| crystal | symmetry | functional | result |
|---|---|---|---|
| CoSeCl | P3m1 | r²SCAN+rVV10 | me* (∥ ab) 1.2 mₑ; conduction-band effective mass along c 1.8 mₑ |
| C30H22 | #2 | r²SCAN+rVV10 | electron m* at 4° relative to [10−1] 4.9 mₑ; electron effective mass at 19° from the b axis 21 mₑ; electron effective mass m* along a direction tilted 29° from the reciprocal axis a* 33 mₑ |
| C9H11ClN4 | #2 | r²SCAN+rVV10 | electron effective mass at 3° from the b axis 3.5 mₑ |
| C22H12S2 | #1 | r²SCAN+rVV10 | effective electron mass at 3° to the b* axis 2.6 mₑ; electron effective mass m* along a direction tilted 4° from the reciprocal axis a* 6.7 mₑ; electron effective mass in a direction tilted 2 degrees from the c axis 13 mₑ |
| Li4ZnNpO6 | #5 | r²SCAN | electron effective mass me* along the b direction 5.8 mₑ; electron effective mass m* along a direction tilted 2° from the reciprocal axis a* 9.9 mₑ; electron effective mass in a direction tilted 2 degrees from the c axis 14 mₑ |
| C20H22N2O10 | #2 | r²SCAN+rVV10 | electron effective mass m* along a direction tilted 18° from the reciprocal axis a* 0.82 mₑ; electron effective mass at 15° from the b axis 2.4 mₑ |
| Cs2VI2Br4 | #139 | r²SCAN+U+rVV10 | me* (∥ ab) 1.9 mₑ; conduction-band effective mass along c 2.7 mₑ |
| Cs2La4Cu4S9 | C2/m | r²SCAN+rVV10 | electron effective mass me* along the b direction 0.42 mₑ; me* along a 1.1 mₑ |
| Bi2MgMnO6 | #146 | r²SCAN+U | me* (∥ ab) 0.96 mₑ; conduction-band effective mass along c 1.0 mₑ |
| ScAsO3 | #160 | r²SCAN | me* (∥ ab) 1.1 mₑ; conduction-band effective mass along c 2.2 mₑ |
| Ba4Sb2O9 | #194 | r²SCAN | me* (∥ ab) 0.49 mₑ; conduction-band effective mass along c 0.34 mₑ |
| C10H13ClN4O3 | #2 | r²SCAN+rVV10 | electron m* at 15° relative to [110] 2.3 mₑ; electron effective mass at 3° from c* 11 mₑ; electron m* at 21° relative to [1−10] 16 mₑ |